ordered PbHf0.5Zr0.5O3 (Cm), (1 1 1) face by r²SCAN → γ_surf 1.17 J/m^2
magnesium scandium selenide spinel, (1 0 0) face by r²SCAN (remark: may be polar) → γ_surf 0.71 J/m^2
CsAg7Bi8F32 (P4/mmm), (0 0 1) face by r²SCAN → γ_surf 0.34 J/m^2
CuSi2P3 (Cmc21), (010) surface by r²SCAN → γ_surf 0.80 J/m^2
LiSbBr4 (P2/m), (0 0 1) face by r2SCAN+rVV10 → γ_surf 0.10 J/m^2
Tl2Mg24Te13Se13 (R3), (10-11) surface by r²SCAN → γ_surf 0.43 J/m^2
Mn3In2Cl8 (C2/m), (1 1 1) face by r²SCAN → γ_surf 0.15 J/m^2
Y2ZnAl (P4/mmm), (110) surface, 5.0 Å film by N12 (remark: doubtful: it includes the strain energy of another functional's geometry) → γ_surf 1.33 J/m^2
In2SnTe (I-42d), (2 1 1) face by r2SCAN+rVV10 → γ_surf 0.51 J/m^2
SrLaTa2O3N3 (Cm), (1 1 -1) face by r²SCAN → γ_surf 1.51 J/m^2
Tl2MoF5 (C2/c), (0 1 0) face by r2SCAN+U → γ_surf 0.25 J/m^2
V2CS (R-3m), (11-20) face, 6.1-Å-thick slab by SevenNet-l3i5 (machine-learned potential) → γ_surf 1.82 J/m^2
Mg2Pd4In3 (P-3m1), (11-20) surface, 9.1 Å film by vdW-DF2 (remark: doubtful: it includes the strain energy of another functional's geometry) → γ_surf 0.41 J/m^2
Sm3MnGaS7 (P63), (10-10) face, terminated by half a layer of Mn over 2 S by r²SCAN → γ_surf 0.73 J/m^2
Al4SiO8 (C2/m), (2 0 -1) face, terminated by O over Al by r²SCAN → γ_surf 1.20 J/m^2
TiTaSb (I4/mmm), (1 0 0) face, 4.0-Å-thick slab by PBEsol → γ_surf 1.83 J/m^2